Calculated properties

Ti4Nb3Al (space group P4/mmm) / r2SCAN meta-GGA / energy above hull (E_hull) 58 meV atom⁻¹ / energy of cohesion 5.30 eV atom⁻¹ / D(EF) 1.00 per eV per atom / unrenormalized Sommerfeld coefficient γ0 18.80 mJ/(mol K²) / crystal density 5.99 g/cc
Sn3PSe2 (space group I4/mmm, tetragonal) / r²SCAN+rVV10 / energy above hull (E_hull) 79 meV atom⁻¹ / energy of cohesion 3.49 eV atom⁻¹ / D(EF) 0.35 per eV per atom / unrenormalized Sommerfeld coefficient γ0 4.92 mJ/(mol K²) / crystal density 6.07 g/cc / ΔHf (incl. SOC) -0.253 eV atom⁻¹
ScVGe (space group P4/nmm) / r2SCAN meta-GGA / energy above hull (E_hull) 0.0 meV atom⁻¹ / energy of cohesion 4.88 eV atom⁻¹ / D(EF) 0.48 per eV per atom / unrenormalized Sommerfeld coefficient γ0 3.39 mJ/(mol K²) / crystal density 5.48 g/cc
Zn3Ag2Ca (space group P6/mmm, hexagonal) / r2SCAN meta-GGA / energy above hull (E_hull) 0.0 meV atom⁻¹ / energy of cohesion 2.28 eV atom⁻¹ / D(EF) 0.39 per eV per atom / unrenormalized Sommerfeld coefficient γ0 5.46 mJ/(mol K²) / crystal density 6.79 g/cc
FeCaN3 (space group Pmma, orthorhombic) / r2SCAN meta-GGA / energy above hull (E_hull) 88 meV atom⁻¹ / energy of cohesion 4.67 eV atom⁻¹ / D(EF) 0.20 per eV per atom / unrenormalized Sommerfeld coefficient γ0 2.30 mJ/(mol K²) / crystal density 3.33 g/cc
Sn5La3 (space group Cmcm, orthorhombic) / r2SCAN meta-GGA / energy above hull (E_hull) 7 meV atom⁻¹ / energy of cohesion 4.31 eV atom⁻¹ / D(EF) 0.70 per eV per atom / unrenormalized Sommerfeld coefficient γ0 13.12 mJ/(mol K²) / crystal density 7.13 g/cc / ΔHf (incl. SOC) -0.796 eV atom⁻¹
Co3MoHf2 (space group P63/mmc, hexagonal) / r2SCAN meta-GGA / energy above hull (E_hull) 95 meV atom⁻¹ / energy of cohesion 5.61 eV atom⁻¹ / D(EF) 0.58 per eV per atom / unrenormalized Sommerfeld coefficient γ0 8.16 mJ/(mol K²) / crystal density 11.82 g/cc / ΔHf (incl. SOC) -0.196 eV atom⁻¹
UMgNa2Te4 (space group P2/m, monoclinic) / r²SCAN+rVV10 / energy above hull (E_hull) 19 meV atom⁻¹ / energy of cohesion 3.59 eV atom⁻¹ / D(EF) 0.26 per eV per atom / unrenormalized Sommerfeld coefficient γ0 4.96 mJ/(mol K²) / crystal density 5.61 g/cc / ΔHf (incl. SOC) -1.079 eV atom⁻¹
Zr3N (space group Cmme, orthorhombic) / r2SCAN meta-GGA / energy above hull (E_hull) 62 meV atom⁻¹ / energy of cohesion 6.44 eV atom⁻¹ / D(EF) 0.58 per eV per atom / unrenormalized Sommerfeld coefficient γ0 5.48 mJ/(mol K²) / crystal density 6.61 g/cc
Sr3GeN (space group Pm-3m) / r²SCAN+rVV10 / energy above hull (E_hull) 48 meV atom⁻¹ / energy of cohesion 3.63 eV atom⁻¹ / D(EF) 0.78 per eV per atom / unrenormalized Sommerfeld coefficient γ0 9.25 mJ/(mol K²) / crystal density 4.30 g/cc
PdRuSrGe2 (space group I-4m2, tetragonal) / r2SCAN meta-GGA / energy above hull (E_hull) 0.0 meV atom⁻¹ / energy of cohesion 4.64 eV atom⁻¹ / D(EF) 0.29 per eV per atom / unrenormalized Sommerfeld coefficient γ0 3.45 mJ/(mol K²) / crystal density 7.54 g/cc
MgNi2SbO6 (space group R3) / r²SCAN+U / energy above hull (E_hull) 31 meV atom⁻¹ / D(EF) 0.21 per eV per atom / unrenormalized Sommerfeld coefficient γ0 5.0 mJ/(mol K²) / crystal density 5.79 g/cc / ΔHf (incl. SOC) -1.698 eV atom⁻¹
NpSn2S4 (space group Cmmm) / r²SCAN+rVV10 / energy above hull (E_hull) 112 meV atom⁻¹ / energy of cohesion 4.45 eV atom⁻¹ / D(EF) 0.08 per eV per atom / unrenormalized Sommerfeld coefficient γ0 1.26 mJ/(mol K²) / crystal density 5.27 g/cc / ΔHf (incl. SOC) -0.988 eV atom⁻¹
Ba3InGa4 (space group C2/m) / r2SCAN meta-GGA / energy above hull (E_hull) 103 meV atom⁻¹ / energy of cohesion 2.96 eV atom⁻¹ / D(EF) 0.52 per eV per atom / unrenormalized Sommerfeld coefficient γ0 9.84 mJ/(mol K²) / crystal density 5.35 g/cc
Nb2CaF11 (space group Ibam, orthorhombic) / r2SCAN meta-GGA / energy above hull (E_hull) 15 meV atom⁻¹ / energy of cohesion 5.28 eV atom⁻¹ / D(EF) 0.08 per eV per atom / unrenormalized Sommerfeld coefficient γ0 2.8 mJ/(mol K²) / crystal density 3.63 g/cc
InZr2Sc8 (space group C2/m, monoclinic) / r2SCAN meta-GGA / energy above hull (E_hull) 59 meV atom⁻¹ / energy of cohesion 4.27 eV atom⁻¹ / D(EF) 1.18 per eV per atom / unrenormalized Sommerfeld coefficient γ0 30.5 mJ/(mol K²) / crystal density 4.13 g/cc
ZnPtTi6 (space group Pm-3, cubic) / r2SCAN meta-GGA / energy above hull (E_hull) 14 meV atom⁻¹ / energy of cohesion 4.81 eV atom⁻¹ / D(EF) 1.04 per eV per atom / unrenormalized Sommerfeld coefficient γ0 19.60 mJ/(mol K²) / crystal density 7.11 g/cc / ΔHf (incl. SOC) -0.404 eV atom⁻¹
Pd4MgCa2As3 (space group P-4m2, tetragonal) / r2SCAN meta-GGA / energy above hull (E_hull) 64 meV atom⁻¹ / energy of cohesion 3.92 eV atom⁻¹ / D(EF) 0.47 per eV per atom / unrenormalized Sommerfeld coefficient γ0 11.1 mJ/(mol K²) / crystal density 6.60 g/cc
Sn4CuNi3Ca2 (space group P-4m2, tetragonal) / r2SCAN meta-GGA / energy above hull (E_hull) 31 meV atom⁻¹ / energy of cohesion 3.88 eV atom⁻¹ / D(EF) 0.48 per eV per atom / unrenormalized Sommerfeld coefficient γ0 11.3 mJ/(mol K²) / crystal density 6.62 g/cc / ΔHf (incl. SOC) -0.376 eV atom⁻¹
Y5Te (space group Cm) / r2SCAN meta-GGA / energy above hull (E_hull) 116 meV atom⁻¹ / energy of cohesion 4.22 eV atom⁻¹ / D(EF) 0.66 per eV per atom / unrenormalized Sommerfeld coefficient γ0 9.30 mJ/(mol K²) / crystal density 4.90 g/cc / ΔHf (incl. SOC) -0.408 eV atom⁻¹
YScCuIn (space group F-43m) / r2SCAN meta-GGA / energy above hull (E_hull) 104 meV atom⁻¹ / energy of cohesion 3.97 eV atom⁻¹ / D(EF) 0.61 per eV per atom / unrenormalized Sommerfeld coefficient γ0 5.80 mJ/(mol K²) / crystal density 5.88 g/cc
MnLa2Ge3 (space group Fmmm, orthorhombic) / r2SCAN meta-GGA / energy above hull (E_hull) 58 meV atom⁻¹ / energy of cohesion 4.52 eV atom⁻¹ / D(EF) 0.44 per eV per atom / unrenormalized Sommerfeld coefficient γ0 6.18 mJ/(mol K²) / crystal density 6.49 g/cc
Al8Rh2Mn (space group Immm, orthorhombic) / r2SCAN meta-GGA / energy above hull (E_hull) 25 meV atom⁻¹ / energy of cohesion 4.46 eV atom⁻¹ / D(EF) 0.20 per eV per atom / unrenormalized Sommerfeld coefficient γ0 5.3 mJ/(mol K²) / crystal density 4.88 g/cc
AgPt2NiSc4 (space group R-3m, rhombohedral) / r2SCAN meta-GGA / energy above hull (E_hull) 8 meV atom⁻¹ / energy of cohesion 5.24 eV atom⁻¹ / D(EF) 0.59 per eV per atom / unrenormalized Sommerfeld coefficient γ0 11.20 mJ/(mol K²) / crystal density 8.65 g/cc / ΔHf (incl. SOC) -0.855 eV atom⁻¹
Rh2TiHf (space group P4/mmm, tetragonal) / r2SCAN meta-GGA / energy above hull (E_hull) 61 meV atom⁻¹ / energy of cohesion 6.31 eV atom⁻¹ / D(EF) 0.89 per eV per atom / unrenormalized Sommerfeld coefficient γ0 8.36 mJ/(mol K²) / crystal density 11.3 g/cc / ΔHf (incl. SOC) -0.831 eV atom⁻¹
RhV3Ta2 (space group P63/mmc, hexagonal) / r2SCAN meta-GGA / energy above hull (E_hull) 0.0 meV atom⁻¹ / energy of cohesion 6.21 eV atom⁻¹ / D(EF) 0.86 per eV per atom / unrenormalized Sommerfeld coefficient γ0 12.24 mJ/(mol K²) / crystal density 11.42 g/cc / ΔHf (incl. SOC) -0.318 eV atom⁻¹
Al4AuPd3La2 (space group P-4m2, tetragonal) / r2SCAN meta-GGA / energy above hull (E_hull) 31 meV atom⁻¹ / energy of cohesion 4.66 eV atom⁻¹ / D(EF) 0.70 per eV per atom / unrenormalized Sommerfeld coefficient γ0 16.5 mJ/(mol K²) / crystal density 7.47 g/cc / ΔHf (incl. SOC) -0.868 eV atom⁻¹
Ti5NiRu4 (space group P4/mmm) / r2SCAN meta-GGA / energy above hull (E_hull) 17 meV atom⁻¹ / energy of cohesion 6.06 eV atom⁻¹ / D(EF) 0.35 per eV per atom / unrenormalized Sommerfeld coefficient γ0 8.2 mJ/(mol K²) / crystal density 8.20 g/cc
Er10Ru10C19 (space group Cm) / r2SCAN meta-GGA / energy above hull (E_hull) 0.0 meV atom⁻¹ / D(EF) 0.34 per eV per atom / unrenormalized Sommerfeld coefficient γ0 31.2 mJ/(mol K²) / crystal density 9.93 g/cc
Rh4GeAs3 (space group Pm) / r2SCAN meta-GGA / energy above hull (E_hull) 7 meV atom⁻¹ / energy of cohesion 4.85 eV atom⁻¹ / D(EF) 0.40 per eV per atom / unrenormalized Sommerfeld coefficient γ0 7.52 mJ/(mol K²) / crystal density 9.53 g/cc
SrAlBi (space group Pnma) / r²SCAN+rVV10 / energy above hull (E_hull) 111 meV atom⁻¹ / energy of cohesion 3.34 eV atom⁻¹ / D(EF) 0.16 per eV per atom / unrenormalized Sommerfeld coefficient γ0 1.14 mJ/(mol K²) / crystal density 5.64 g/cc / ΔHf (incl. SOC) -0.581 eV atom⁻¹
Ti2TaC3 (space group Pnma) / r2SCAN meta-GGA / energy above hull (E_hull) 0.0 meV atom⁻¹ / energy of cohesion 7.64 eV atom⁻¹ / D(EF) 0.25 per eV per atom / unrenormalized Sommerfeld coefficient γ0 3.48 mJ/(mol K²) / crystal density 8.25 g/cc / ΔHf (incl. SOC) -0.948 eV atom⁻¹